CaNi4C (P6/mmm, #191) by r²SCAN → second-order elastic constant C11 214 GPa, second-order elastic constant C12 117 GPa, second-order elastic constant C13 90.5 GPa, second-order elastic constant C33 319 GPa, second-order elastic constant C44 60.6 GPa
LaVF5 (C2/c, #15) by r2SCAN+U → second-order elastic constant C11 184 GPa, second-order elastic constant C12 27.8 GPa, second-order elastic constant C13 63.6 GPa, second-order elastic constant C22 131 GPa, second-order elastic constant C23 61.7 GPa, second-order elastic constant C33 116 GPa
DyRu4B4 (I41/acd) by r²SCAN → second-order elastic constant C11 433 GPa, second-order elastic constant C12 160 GPa, second-order elastic constant C13 181 GPa, second-order elastic constant C33 420 GPa, second-order elastic constant C44 117 GPa, second-order elastic constant C66 94.7 GPa
CaCuSb (P63/mmc) by r²SCAN → second-order elastic constant C11 149 GPa, second-order elastic constant C12 46.8 GPa, second-order elastic constant C13 25.6 GPa, second-order elastic constant C33 70.9 GPa, second-order elastic constant C44 31.3 GPa
Ta3Mo5 (Immm) by r²SCAN → second-order elastic constant C11 453 GPa, second-order elastic constant C12 151 GPa, second-order elastic constant C13 145 GPa, second-order elastic constant C22 382 GPa, second-order elastic constant C23 209 GPa, second-order elastic constant C33 397 GPa
La2RhPt3Ga4 (P-4m2, #115) by r²SCAN → second-order elastic constant C11 168 GPa, second-order elastic constant C12 109 GPa, second-order elastic constant C13 113 GPa, second-order elastic constant C33 164 GPa, second-order elastic constant C44 44.1 GPa, second-order elastic constant C66 28.1 GPa
La4InTe2Se (P2/m) by r2SCAN+rVV10 → second-order elastic constant C46 22.4 GPa
ZrPdAgIn (F-43m, #216) by r²SCAN → second-order elastic constant C11 146 GPa, second-order elastic constant C12 128 GPa, second-order elastic constant C44 69.1 GPa
YTa3O9 (P1, #1) by r²SCAN → second-order elastic constant C24 7.0 GPa, second-order elastic constant C25 -4.0 GPa, second-order elastic constant C26 -15.5 GPa, second-order elastic constant C34 14.7 GPa, second-order elastic constant C35 -9.9 GPa, second-order elastic constant C36 14.1 GPa
CoGeTe (Pbca) by r²SCAN → second-order elastic constant C11 266 GPa, second-order elastic constant C12 48.4 GPa, second-order elastic constant C13 41.0 GPa, second-order elastic constant C22 244 GPa, second-order elastic constant C23 53.0 GPa, second-order elastic constant C33 211 GPa
GaAl2SnSe6 (C2/c, #15) by r2SCAN+rVV10 → second-order elastic constant C44 15.7 GPa, second-order elastic constant C55 13.4 GPa, second-order elastic constant C66 7.8 GPa, second-order elastic constant C15 -1.8 GPa, second-order elastic constant C25 -4.7 GPa, second-order elastic constant C35 -11.7 GPa
MnNbPdSe4 (Cm, #8) by r²SCAN → second-order elastic constant C11 101 GPa, second-order elastic constant C12 44.9 GPa, second-order elastic constant C13 19.7 GPa, second-order elastic constant C22 132 GPa, second-order elastic constant C23 27.1 GPa, second-order elastic constant C33 54.2 GPa
Pt2GeBi3 (Pm, #6) by r2SCAN+rVV10 → second-order elastic constant C11 124 GPa, second-order elastic constant C12 96.8 GPa, second-order elastic constant C13 73.0 GPa, second-order elastic constant C22 123 GPa, second-order elastic constant C23 65.3 GPa, second-order elastic constant C33 186 GPa
YMgRhSi2 (C2/m, #12) by r²SCAN → second-order elastic constant C46 -1.7 GPa
C5H7BrO2Pd (P-1, #2) by r2SCAN+rVV10 → second-order elastic constant C11 16.7 GPa, second-order elastic constant C12 12.8 GPa, second-order elastic constant C13 6.7 GPa, second-order elastic constant C22 26.7 GPa, second-order elastic constant C23 6.4 GPa, second-order elastic constant C33 22.7 GPa
BaNi2Ga5 (Immm, #71) by r²SCAN → second-order elastic constant C11 150 GPa, second-order elastic constant C12 56.2 GPa, second-order elastic constant C13 21.9 GPa, second-order elastic constant C22 162 GPa, second-order elastic constant C23 40.8 GPa, second-order elastic constant C33 102 GPa
Y3NbO7 (P-1) by r²SCAN → second-order elastic constant C24 5.0 GPa, second-order elastic constant C25 -1.1 GPa, second-order elastic constant C26 21.6 GPa, second-order elastic constant C34 21.2 GPa, second-order elastic constant C35 -17.0 GPa, second-order elastic constant C36 11.5 GPa
Pd2PtAgAu4 (P4/mmm) by r²SCAN → second-order elastic constant C11 195 GPa, second-order elastic constant C12 145 GPa, second-order elastic constant C13 157 GPa, second-order elastic constant C33 192 GPa, second-order elastic constant C44 57.9 GPa, second-order elastic constant C66 43.2 GPa
TlNdP2S7 (P2_1/c, #14) by r2SCAN+rVV10 → second-order elastic constant C46 2.1 GPa
KHAs2O6 (P21/c) by r²SCAN → second-order elastic constant C46 -4.2 GPa
BaPdBi (P6_3/mmc, #194) by r2SCAN+rVV10 → second-order elastic constant C11 93.1 GPa, second-order elastic constant C12 69.2 GPa, second-order elastic constant C13 26.5 GPa, second-order elastic constant C33 61.8 GPa, second-order elastic constant C44 20.7 GPa
Hf6InSn (P4/mmm) by r²SCAN → second-order elastic constant C11 151 GPa, second-order elastic constant C12 95.3 GPa, second-order elastic constant C13 92.6 GPa, second-order elastic constant C33 151 GPa, second-order elastic constant C44 89.1 GPa, second-order elastic constant C66 89.1 GPa
Ca3Cu2Ge4 (C2/m, #12) by r²SCAN → second-order elastic constant C11 106 GPa, second-order elastic constant C12 54.6 GPa, second-order elastic constant C13 37.7 GPa, second-order elastic constant C22 137 GPa, second-order elastic constant C23 26.4 GPa, second-order elastic constant C33 115 GPa
Ca2Fe2N3 (C2/m, #12) by r²SCAN → second-order elastic constant C11 197 GPa, second-order elastic constant C12 67.4 GPa, second-order elastic constant C13 63.9 GPa, second-order elastic constant C22 186 GPa, second-order elastic constant C23 80.7 GPa, second-order elastic constant C33 226 GPa
CsCa(N3)3·H2O (P-1, #2) by r²SCAN → second-order elastic constant C11 50.3 GPa, second-order elastic constant C12 11.7 GPa, second-order elastic constant C13 5.2 GPa, second-order elastic constant C22 35.1 GPa, second-order elastic constant C23 13.3 GPa, second-order elastic constant C33 23.3 GPa
K2TeSe3 (P21/c) by r2SCAN+rVV10 → second-order elastic constant C46 -1.3 GPa
MnAl2(PO4)2(OH)2·8H2O (P-1) by r2SCAN+U → second-order elastic constant C11 140 GPa, second-order elastic constant C12 41.5 GPa, second-order elastic constant C13 34.9 GPa, second-order elastic constant C22 128 GPa, second-order elastic constant C23 21.4 GPa, second-order elastic constant C33 93.2 GPa
SrTiRh (P4/nmm, #129) by r²SCAN → second-order elastic constant C11 67.3 GPa, second-order elastic constant C12 58.0 GPa, second-order elastic constant C13 21.2 GPa, second-order elastic constant C33 17.8 GPa, second-order elastic constant C44 16.6 GPa, second-order elastic constant C66 26.7 GPa
triclinic CoV2O6 by r2SCAN+U → second-order elastic constant C45 -13.6 GPa, second-order elastic constant C46 6.1 GPa, second-order elastic constant C56 -3.7 GPa
NdVO3 (P-1, #2) by r2SCAN+U → second-order elastic constant C44 97.7 GPa, second-order elastic constant C55 85.3 GPa, second-order elastic constant C66 105 GPa, second-order elastic constant C14 3.0 GPa, second-order elastic constant C15 -11.2 GPa, second-order elastic constant C16 -4.6 GPa
Ba2BiPdO6 (C2/m, #12) by r²SCAN → second-order elastic constant C44 59.0 GPa, second-order elastic constant C55 12.9 GPa, second-order elastic constant C66 19.7 GPa, second-order elastic constant C15 -1.3 GPa, second-order elastic constant C25 4.7 GPa, second-order elastic constant C35 26.2 GPa
MgSn2Se4 (C2/m, #12) by r2SCAN+rVV10 → second-order elastic constant C44 29.9 GPa, second-order elastic constant C55 32.3 GPa, second-order elastic constant C66 29.8 GPa, second-order elastic constant C15 -10.3 GPa, second-order elastic constant C25 4.4 GPa, second-order elastic constant C35 -2.5 GPa